DFT results

Ag3F2 [I4/mmm]; r2SCAN; permittivity at 633 nm (ε1): 3.6; permittivity at 633 nm (ε2): 0.50
orthorhombic LaYO3 (100) grown on cubic ZnGa2O4 (110); r2SCAN+rVV10; work of separation: 2.45 J/m²; shortest distance across: 1.86 Å; interface dipole: -2.07 eV
Ag2ClBr [I-42d], (110)-oriented surface, 10.6 Å thin film; HSE06; theoretical smallest direct gap: 2.739 eV
SnIn2O5 [Cmcm], 600 K; r2SCAN; frequency below which heat is carried in 100 nm grains (50%): 75 cm-1; frequency below which heat is carried in 100 nm grains (90%): 243 cm-1
wadeite-type TiRb2Si3O9, 300 K; r2SCAN; lattice thermal conductivity (a): 2.3 W/(m K); lattice thermal conductivity (b): 2.3 W/(m K); lattice thermal conductivity (c): 3.2 W/(m K)
SrLaMnWO6 [I-4]; r2SCAN+U; distance to the next valence band of its spin: 0.55 eV
Al4Ba3O9 [P-1], H_i, at the allowed chemical potentials that minimize its formation energy; r2SCAN with HSE06 band edges; formation energy with Fermi level at valence band top (charge +1): -1.96 eV; formation energy with Fermi level at valence band top (charge -1): 5.17 eV
Sn4Ni3 [C2/m], dilute limit of Ag doping; r2SCAN (remark: it replaces Ni); heat of solution at saturation: 0.55 eV; change of volume: 12.0 Å³ per solute atom
SnPbCd2Br4I4 [P-1]; HSE06; theoretical band gap: 2.9 eV
MoWO5 [Amm2], under 2 GPa pressure; PBEsol+DMFT; largest lasting moment of a d shell in the paramagnet: 0.310 μB; largest instantaneous moment of a d shell: 1.657 μB; mass enhancement of the quasiparticles: 1.230
IrK2CsO4 [I4/mmm]; r2SCAN; quadrupole coupling size (K): 1.08 MHz; highest NQR line (K): 0.538 MHz; field gradient Vzz (O): -1.95 ×10²¹ V/m²; quadrupole coupling size (O): 1.21 MHz; highest NQR line (O): 0.349 MHz
RhGe4P4 [P1]; r2SCAN; electrons per atom (filled shells, Rh 4d): 8.3; band centre from the Fermi level (filled shells, Rh 4d): -3.88 eV; electrons per atom (filled shells, Ge 4s): 1.4; band centre from the Fermi level (filled shells, Ge 4s): -9.84 eV; electrons per atom (filled shells, Ge 4p): 2.5; band centre from the Fermi level (filled shells, Ge 4p): -5.52 eV